Calculated properties

r2SCAN meta-GGA gives Mo2SiO5 (space group R-3) a density of 5.26 g/cm³, an energy above competing phases of 38 meV/atom, a cohesive energy of 6.05 eV/atom and a states at Fermi level of 0.04 per eV per atom.
r²SCAN+U gives V2SiO6 (space group C2) a net magnetic moment of 0.0 μB per atom.
r²SCAN with HSE06 band edges predicts that Ba on Cu's site in BaCu2Se2 (space group Pnma) (site 4c at 0.06 0.25 0.89, in the growth that favours it most) (remark: further charges may be stable) has a formation energy with Fermi level at valence band top (charge +1) of 3.64 eV and a formation energy with Fermi level at valence band top (charge 0) of 5.32 eV.
DFT-LDA gives CdZnIn4O8 (space group R3m) (remark: doubtful: it includes the strain energy of another functional's geometry) a formation energy of -1.8 eV per atom.
r²SCAN+rVV10 gives C12H20MnN6O8S2 (space group C2/m) a Curie Weiss temperature of -1.5 K.
PBEsol+D3(BJ) predicts that ordered Cs0.5RbNa1.5P (space group R-3m) has a mean electron effective mass of 0.12 electron masses.
r2SCAN meta-GGA gives AlSmGe (space group I4_1md) an absorption of a small sphere in water (400 to 700 nm) of 15 μm²/μm³ and an absorption of a small sphere in water (700 to 1350 nm) of 4.8 μm²/μm³.
r²SCAN+rVV10 gives Ba2Sr3LaTe6 (space group C2/m) a shear modulus of 22.3 GPa, a Young's modulus of 56.0 GPa, a Poisson ratio of 0.26, a density of 5.23 g/cm³, a hydrostatic bulk modulus of 38.4 GPa and a universal anisotropy index of 1.7.